compound & space group & theory & result \\
\hline
NaLuBeSe3 & Cmcm & r2SCAN shifted to the HSE06 gap & refractive index along the a axis at 589 nm 2.52; n (E ∥ b, λ = 589 nm) 2.36; refractive index n in the crystallographic c direction at λ = 589 nm 2.49 \\
C10H12Cu2N10O2 & P21/c & r2SCAN+rVV10 shifted to the HSE06 gap & index of refraction at 589 nm approximately perpendicular to the bc-plane 1.63; n (E ∥ b, λ = 589 nm) 1.70; n(589 nm) at 6° from c 1.98 \\
orthorhombic β-sodium vanadyl phosphate & - & r2SCAN+U shifted to the HSE06 gap & refractive index along the a axis at 589 nm 2.02; n (E ∥ b, λ = 589 nm) 1.82; refractive index n in the crystallographic c direction at λ = 589 nm 1.77 \\
silver difluoride & I4/mcm, #140 & r2SCAN shifted to the HSE06 gap & ordinary refractive index at 589 nm 2.35; refractive index n in the crystallographic c direction at λ = 589 nm 2.51 \\
VLaN₃ & P1, #1 & r2SCAN shifted to the HSE06 gap & n(589 nm) at 32° from c 3.29; index of refraction at 42° to the a-axis for a wavelength of 589 nm 3.77; index of refraction at 50° to the a-axis for a wavelength of 589 nm 4.06 \\
VNaCs₂S₄ & P2₁/m, #11 & r2SCAN+rVV10 shifted to the HSE06 gap & index of refraction at 22° to the a-axis for a wavelength of 589 nm 2.33; n (E ∥ b, λ = 589 nm) 2.37; n(589 nm) at 22° from c 2.38 \\
3R-niobium disulphide & - & r2SCAN+rVV10 shifted to the HSE06 gap & ordinary refractive index at 589 nm 3.07; refractive index n in the crystallographic c direction at λ = 589 nm 2.54 \\
In₂AgTe₃At & Cm, #8 & r2SCAN shifted to the HSE06 gap + spin-orbit coupling & n (E ∥ b, λ = 589 nm) 3.16; n(589 nm) at 41° from c 3.41; index of refraction at 31° to the a-axis for a wavelength of 589 nm 3.60 \\
UBaI₆ & Cc, #9 & r2SCAN+rVV10 shifted to the HSE06 gap & n(589 nm) at 38° from c 2.06; index of refraction at 26° to the a-axis for a wavelength of 589 nm 2.07; n (E ∥ b, λ = 589 nm) 2.09 \\
BaSr2AlO4F & I4/mcm & r2SCAN shifted to the HSE06 gap & ordinary refractive index at 589 nm 1.80; refractive index n in the crystallographic c direction at λ = 589 nm 1.79 \\
MoOCl4 & P-1 & r2SCAN+rVV10 shifted to the HSE06 gap & n(589 nm) at 25° from c 2.12; n(589 nm) at 44° from the b axis 2.67; index of refraction at 34° to the a-axis for a wavelength of 589 nm 2.90 \\
CsBe₄B₃O₉ & Pnma, #62 & r2SCAN shifted to the HSE06 gap & refractive index along the a axis at 589 nm 1.61; n (E ∥ b, λ = 589 nm) 1.63; refractive index n in the crystallographic c direction at λ = 589 nm 1.59 \\
PbFrCl₃ & P4/mbm, #127 & r2SCAN shifted to the HSE06 gap + spin-orbit coupling & ordinary refractive index at 589 nm 2.13; refractive index n in the crystallographic c direction at λ = 589 nm 2.20 \\
potassium trithiostannate & P1̄, #2 & r2SCAN+rVV10 shifted to the HSE06 gap & index of refraction at 15° to the a-axis for a wavelength of 589 nm 2.01; n(589 nm) at 31° from c 2.12; refractive index n for 589 nm light polarised nearly perpendicular to (010) 2.15 \\
Tl₃PO₃S & P6₃, #173 & r2SCAN+rVV10 shifted to the HSE06 gap & ordinary refractive index at 589 nm 2.38; refractive index n in the crystallographic c direction at λ = 589 nm 2.50 \\
Sr2CaBi2 & Ibam & r2SCAN shifted to the HSE06 gap + spin-orbit coupling & refractive index along the a axis at 589 nm 3.87; n (E ∥ b, λ = 589 nm) 3.59; refractive index n in the crystallographic c direction at λ = 589 nm 3.29 \\